formula & space group & functional & V/N [Å^3/atom] \\
\hline
tetragonal Sr-Cu-Zn compound SrCu$_4$Zn$_8$ & I4/mmm, #139 & r2SCAN meta-GGA & 15 \\